First-principles data

Cu₂SiSe₃(010) (Cc)/cadmium telluride (110) (F4̄3m) interface / r²SCAN+rVV10 with HSE06 band edges / valence-band offset (film minus the substrate): 0.121 eV / conduction-band offset (film minus the substrate): 0.243 eV
LaOS(111) (Cmce)/silver bromide (100) (Fm3̄m) interface, coincidence cell 2 / r²SCAN+rVV10 with HSE06 band edges / valence-band offset (film minus the substrate): 0.512 eV / conduction-band offset (film minus the substrate): 1.08 eV
AlGa₃N₄(010) (Cm) [wurtzite (11-20)]/magnesium niobate (100) (Pbcn) interface / r²SCAN+rVV10 with HSE06 band edges / valence-band offset (film minus the substrate): 1.84 eV / conduction-band offset (film minus the substrate): 0.39 eV
I-42m Ag2ZnSnS4(001) on Pmc21 AlInN2(010) [wurtzite (10-10)] / r²SCAN+rVV10 with HSE06 band edges / valence-band offset (film minus the substrate): 0.477 eV / conduction-band offset (film minus the substrate): -0.713 eV
rubidium bromide (110) (Fm3̄m)/dysprosium chloride (010) (Cmcm) interface / r²SCAN+rVV10 with HSE06 band edges (remark: 4f levels left out) / valence-band offset (film minus the substrate): 1.93 eV / conduction-band offset (film minus the substrate): 2.50 eV
Ba₄As₂O(001) (I4/mmm)/HZO(001) (P2₁) [ferroelectric hafnia (100)] interface / r²SCAN+rVV10 with HSE06 band edges / valence-band offset (film minus the substrate): 4.00 eV / conduction-band offset (film minus the substrate): -0.59 eV
R-3c AlF3(01-12) on Pnma SrCaSn(100) / r²SCAN+rVV10 with HSE06 band edges / valence-band offset (film minus the substrate): -9.59 eV / conduction-band offset (film minus the substrate): 0.53 eV
P4/nmm SmSF(001) on Fm-3m Na2S(110), fit 2 / r²SCAN+rVV10 with HSE06 band edges (remark: 4f levels left out) / valence-band offset (film minus the substrate): 0.336 eV / conduction-band offset (film minus the substrate): -1.21 eV
Pm-3m CsCl(110) on Cmc21 ZrGeTe4(010) / r²SCAN+rVV10 with HSE06 band edges / valence-band offset (film minus the substrate): -2.08 eV / conduction-band offset (film minus the substrate): 3.87 eV
P63mc InN(10-10) on F-43m AlP(100) / r²SCAN+rVV10 with HSE06 band edges / valence-band offset (film minus the substrate): -0.437 eV / conduction-band offset (film minus the substrate): -2.02 eV
magnesium silicon arsenide (110) (I4̄2d)/cadmium germanium arsenide (110) (I4̄2d) interface / r²SCAN+rVV10 with HSE06 band edges (remark: this method missed its lab check) / valence-band offset (film minus the substrate): -0.67 eV / conduction-band offset (film minus the substrate): 0.64 eV
Bi₂In₄S₉(100) (P2₁/m)/bismuth oxyselenide (103) (I4/mmm) interface / r²SCAN+rVV10 with HSE06 band edges / valence-band offset (film minus the substrate): -0.571 eV / conduction-band offset (film minus the substrate): 0.785 eV
copper(I) iodide (100) (F4̄3m)/cadmium tin phosphide (100) (I4̄2d) interface, coincidence cell 3 / r²SCAN+rVV10 with dielectric-dependent hybrid r²SCAN band edges (remark: not checked against measurements) / valence-band offset (film minus the substrate): -0.50 eV / conduction-band offset (film minus the substrate): 1.15 eV
niobium dioxide (100) (I4₁/a)/lead zirconate (011) (Pbam) interface / r²SCAN+rVV10 with HSE06 band edges / valence-band offset (film minus the substrate): 2.07 eV / conduction-band offset (film minus the substrate): 0.06 eV
dicalcium stannide (101) (Pnma)/Ga₃PO₇(112̄0) (R3m) interface / r²SCAN+rVV10 with HSE06 band edges / valence-band offset (film minus the substrate): 4.64 eV / conduction-band offset (film minus the substrate): -0.45 eV
Mg₃Nb₆O₁₁(112̄0) (P3̄m1)/hafnium triselenide (001) (P2₁/m) interface / r²SCAN+rVV10 with HSE06 band edges / valence-band offset (film minus the substrate): -0.0785 eV / conduction-band offset (film minus the substrate): 0.276 eV